Compound	Symmetry	System	Functional	Remark	Result
Rb<sub>2</sub>PuCl<sub>6</sub>(10-10)	P-3m1	12.5 Å thick film	PBEsol+SOC	-	magnetic moment 0.4 μB per atom
Ta<sub>2</sub>MoPd<sub>9</sub>	P4/mmm	+2.4% (001) biaxial strain	DFT-PBEsol	-	volume 15 Å³ per atom
EuIrIn4	Pmma	193Ir Mössbauer spectrum	DFT (r2SCAN)	-	isomer shift against Ir metal (Ir) -0.40 mm/s
TiRhAl	P-62m	-	DFT (r2SCAN)	-	elastic constant (C11) 281 GPa; elastic constant (C12) 168 GPa; elastic constant (C13) 106 GPa; elastic constant (C33) 249 GPa; elastic constant (C44) 78.0 GPa
AlAsS<sub>2</sub>	P2/c	-	DFT (r2SCAN)	-	density of states within about 0.2 eV of the Fermi level 0.159 states/eV per atom
SrTeS2	C2/c	conduction electrons	r2SCAN+SOC	The undoped crystal's own electrons and holes change the coefficient by 10 μV/K or more up to 10¹⁸ per cm³ at 900 K, and the second set's often at heavier doping and lower temperature too. Those values hang on the gap, and on giving electrons and holes the same relaxation time. r2SCAN usually makes a gap too narrow. HSE06 gives these bands a gap of 1.45 eV	highest power factor over relaxation time (with a coefficient of at least 100 microvolt per K, 300 K) 5.9 ×10¹⁰ W/(m K² s); highest power factor over relaxation time (with a coefficient of at least 100 microvolt per K, 600 K) 40 ×10¹⁰ W/(m K² s)
double perovskite Sr<sub>2</sub>MnMoO<sub>6</sub>	P2<sub>1</sub>/c	-	r2SCAN+U	-	elastic constant (C46) 0.7 GPa
Hg<sub>3</sub>Zn<sub>3</sub>Se<sub>5</sub>Te	P3m1	-	DFT (r2SCAN)	-	formation energy -0.5 eV per atom